Computed values

rhombohedral Y$_3$CaBa$_3$Te$_8$ (space group R$\bar{3}$m) | r2SCAN+rVV10 | ε$_2$ at 0.5 eV excluding the intraband (Drude) term 0.57 | ε$_2$ at 0.75 eV excluding the intraband (Drude) term 0.12 | ε$_2$ at 1 eV excluding the intraband (Drude) term 1.1 | ε$_2$ at 1.25 eV excluding the intraband (Drude) term 0.33 | ε$_2$ at 1.5 eV excluding the intraband (Drude) term 0.13 | ε$_2$ at 2 eV excluding the intraband (Drude) term 0.46
trigonal ordered Hf$_{1.5}$Ti$_{0.5}$CSb (space group P3m1) | r2SCAN | ε$_2$ at 3 eV excluding the intraband (Drude) term 11 | ε$_2$ at 5 eV excluding the intraband (Drude) term 12
tetragonal In$_6$NiY (space group P4/mmm) | r2SCAN | ε$_2$ at 3 eV excluding the intraband (Drude) term 16 | ε$_2$ at 5 eV excluding the intraband (Drude) term 4.4
tetragonal Pd$_2$LuSi$_2$ (space group I4/mmm) | r2SCAN | ε$_2$ at 3 eV excluding the intraband (Drude) term 7.7 | ε$_2$ at 5 eV excluding the intraband (Drude) term 7.6
tetragonal Mg$_2$Si (space group P4/nmm) | r2SCAN | ε$_2$ at 3 eV excluding the intraband (Drude) term 28 | ε$_2$ at 5 eV excluding the intraband (Drude) term 5.1
cubic Rh$_4$Ca$_3$P$_4$ (space group I$\bar{4}$3m) | r2SCAN | ε$_2$ at 3 eV excluding the intraband (Drude) term 9.6 | ε$_2$ at 5 eV excluding the intraband (Drude) term 6.0
Sc2HfPd5 (space group Pbam) | r2SCAN | ε$_2$ at 0.5 eV excluding the intraband (Drude) term 87 | ε$_2$ at 0.75 eV excluding the intraband (Drude) term 47 | ε$_2$ at 1 eV excluding the intraband (Drude) term 34 | ε$_2$ at 1.25 eV excluding the intraband (Drude) term 20 | ε$_2$ at 1.5 eV excluding the intraband (Drude) term 17 | ε$_2$ at 2 eV excluding the intraband (Drude) term 15
tetragonal SrKF$_4$ (space group I4$_1$/amd) | r2SCAN | ε$_2$ at 0.5 eV excluding the intraband (Drude) term 0.50 | ε$_2$ at 0.75 eV excluding the intraband (Drude) term 0.13 | ε$_2$ at 1 eV excluding the intraband (Drude) term 0.24 | ε$_2$ at 1.25 eV excluding the intraband (Drude) term 0.56 | ε$_2$ at 1.5 eV excluding the intraband (Drude) term 0.34 | ε$_2$ at 2 eV excluding the intraband (Drude) term 0.14
tetragonal AgCuZr$_2$ (space group P4mm) | r2SCAN | ε$_2$ at 3 eV excluding the intraband (Drude) term 13 | ε$_2$ at 5 eV excluding the intraband (Drude) term 7.7
LaPdO3 (space group #167) | r2SCAN | ε$_2$ at 0.5 eV excluding the intraband (Drude) term 7.4 | ε$_2$ at 0.75 eV excluding the intraband (Drude) term 5.6 | ε$_2$ at 1 eV excluding the intraband (Drude) term 4.2 | ε$_2$ at 1.25 eV excluding the intraband (Drude) term 4.5 | ε$_2$ at 1.5 eV excluding the intraband (Drude) term 7.7 | ε$_2$ at 2 eV excluding the intraband (Drude) term 7.6
rhombohedral Nb$_3$TaCa$_3$N$_8$ (space group R$\bar{3}$m) | r2SCAN | ε$_2$ at 3 eV excluding the intraband (Drude) term 10 | ε$_2$ at 5 eV excluding the intraband (Drude) term 5.1
monoclinic PaTl$_2$K$_3$Se$_6$ (space group C2/m) | r2SCAN+rVV10 | ε$_2$ at 0.5 eV excluding the intraband (Drude) term 8.9 | ε$_2$ at 0.75 eV excluding the intraband (Drude) term 0.52 | ε$_2$ at 1 eV excluding the intraband (Drude) term 0.82 | ε$_2$ at 1.25 eV excluding the intraband (Drude) term 2.7 | ε$_2$ at 1.5 eV excluding the intraband (Drude) term 3.5 | ε$_2$ at 2 eV excluding the intraband (Drude) term 4.5
hexagonal CuSrSb (space group P$\bar{6}$m2) | r2SCAN+rVV10 | ε$_2$ at 0.5 eV excluding the intraband (Drude) term 3.9 | ε$_2$ at 0.75 eV excluding the intraband (Drude) term 0.01 | ε$_2$ at 1 eV excluding the intraband (Drude) term 0.00 | ε$_2$ at 1.25 eV excluding the intraband (Drude) term 0.02 | ε$_2$ at 1.5 eV excluding the intraband (Drude) term 0.45 | ε$_2$ at 2 eV excluding the intraband (Drude) term 14
orthorhombic Ga$_8$Pt$_3$Ba$_3$ (space group Immm) | r2SCAN | ε$_2$ at 3 eV excluding the intraband (Drude) term 14 | ε$_2$ at 5 eV excluding the intraband (Drude) term 6.2
tetragonal RuSc$_2$La (space group P4/mmm) | r2SCAN | ε$_2$ at 3 eV excluding the intraband (Drude) term 12 | ε$_2$ at 5 eV excluding the intraband (Drude) term 6.8
tetragonal RhMgSr (space group P4/nmm) | r2SCAN | ε$_2$ at 3 eV excluding the intraband (Drude) term 9.0 | ε$_2$ at 5 eV excluding the intraband (Drude) term 2.4